Free carriers (electrons) in ordered In0.5Al0.5Sb (space group I-42d, No. 122) was studied in HSE06 with spin–orbit coupling, where its maximum power factor divided by relaxation time at 300 K with a Seebeck coefficient magnitude of at least 100 μV/K equals 13 ×10¹⁰ W/(m K² s) and its maximum power factor divided by relaxation time at 600 K with a Seebeck coefficient magnitude of at least 100 μV/K equals 48 ×10¹⁰ W/(m K² s).
Free carriers (electrons) in MgPdPt2O6 (space group Cmmm, No. 65) was studied in HSE06 with spin–orbit coupling, where its peak thermoelectric power factor per relaxation time at 300 K equals 11 ×10¹⁰ W/(m K² s), its peak thermoelectric power factor per relaxation time at 600 K equals 33 ×10¹⁰ W/(m K² s) and its peak thermoelectric power factor per relaxation time at 900 K equals 50 ×10¹⁰ W/(m K² s).
Within HSE06 with spin–orbit coupling, free carriers (electrons) in Ga2Se2S (space group Cc, No. 9) is found to have a maximum power factor divided by relaxation time at 600 K with a Seebeck coefficient magnitude of at least 100 μV/K of 5.2 ×10¹⁰ W/(m K² s) and a maximum power factor divided by relaxation time at 900 K with a Seebeck coefficient magnitude of at least 100 μV/K of 11 ×10¹⁰ W/(m K² s).
Free carriers (electrons) in GeSbTe3 (space group R-3, No. 148) was studied in HSE06 with spin–orbit coupling, where its peak thermoelectric power factor per relaxation time at 300 K equals 21 ×10¹⁰ W/(m K² s), its peak thermoelectric power factor per relaxation time at 600 K equals 45 ×10¹⁰ W/(m K² s) and its peak thermoelectric power factor per relaxation time at 900 K equals 59 ×10¹⁰ W/(m K² s).
Within r2SCAN with spin–orbit coupling, free carriers (electrons) in Mg3TeO6 (space group R-3, No. 148) is found to have a peak thermoelectric power factor per relaxation time at 300 K of 2.7 ×10¹⁰ W/(m K² s), a peak thermoelectric power factor per relaxation time at 600 K of 7.4 ×10¹⁰ W/(m K² s) and a peak thermoelectric power factor per relaxation time at 900 K of 13 ×10¹⁰ W/(m K² s).
Free carriers (electrons) in PdSnSe4 (space group C2/m, No. 12) was studied in HSE06 with spin–orbit coupling, where its peak thermoelectric power factor per relaxation time at 300 K equals 24 ×10¹⁰ W/(m K² s), its peak thermoelectric power factor per relaxation time at 600 K equals 64 ×10¹⁰ W/(m K² s) and its peak thermoelectric power factor per relaxation time at 900 K equals 91 ×10¹⁰ W/(m K² s).
Within r2SCAN with spin–orbit coupling, holes in Cd2GeSiAs4 (space group I-4) (remark: The undoped crystal's own electrons and holes change the coefficient by 10 μV/K or more up to 10¹⁸ per cm³ at 900 K, and the second set's often at heavier doping and lower temperature too. Those values hang on the gap, and on giving electrons and holes the same relaxation time. r2SCAN usually makes a gap too narrow. HSE06 gives these bands a gap of 1.01 eV) is found to have a peak thermoelectric power factor per relaxation time at 300 K of 8.6 ×10¹⁰ W/(m K² s), a peak thermoelectric power factor per relaxation time at 600 K of 30 ×10¹⁰ W/(m K² s) and a peak thermoelectric power factor per relaxation time at 900 K of 52 ×10¹⁰ W/(m K² s).
Within HSE06 with spin–orbit coupling, free carriers (electrons) in LiBa2ReN4 (space group P2_1/m, No. 11) is found to have a peak thermoelectric power factor per relaxation time at 300 K of 5.2 ×10¹⁰ W/(m K² s), a peak thermoelectric power factor per relaxation time at 600 K of 13 ×10¹⁰ W/(m K² s) and a peak thermoelectric power factor per relaxation time at 900 K of 22 ×10¹⁰ W/(m K² s).
Mobile holes (h⁺) in CoP2 (space group P2_1/c, No. 14) was studied in HSE06 with spin–orbit coupling, where its peak thermoelectric power factor per relaxation time at 300 K equals 19 ×10¹⁰ W/(m K² s), its peak thermoelectric power factor per relaxation time at 600 K equals 57 ×10¹⁰ W/(m K² s) and its peak thermoelectric power factor per relaxation time at 900 K equals 91 ×10¹⁰ W/(m K² s).
Within r2SCAN with spin–orbit coupling, free carriers (electrons) in sinoite (Si2ON2) is found to have a peak thermoelectric power factor per relaxation time at 300 K of 2.8 ×10¹⁰ W/(m K² s), a peak thermoelectric power factor per relaxation time at 600 K of 7.8 ×10¹⁰ W/(m K² s) and a peak thermoelectric power factor per relaxation time at 900 K of 14 ×10¹⁰ W/(m K² s).
Within r2SCAN with spin–orbit coupling, electrons in Ba3Hf2O7 (space group I4/mmm) is found to have a peak thermoelectric power factor per relaxation time at 300 K of 12 ×10¹⁰ W/(m K² s), a peak thermoelectric power factor per relaxation time at 600 K of 31 ×10¹⁰ W/(m K² s) and a peak thermoelectric power factor per relaxation time at 900 K of 49 ×10¹⁰ W/(m K² s).
Within HSE06 with spin–orbit coupling, free carriers (electrons) in β-CsPbBr3 is found to have a maximum power factor divided by relaxation time at 600 K with a Seebeck coefficient magnitude of at least 100 μV/K of 5.2 ×10¹⁰ W/(m K² s) and a maximum power factor divided by relaxation time at 900 K with a Seebeck coefficient magnitude of at least 100 μV/K of 10 ×10¹⁰ W/(m K² s).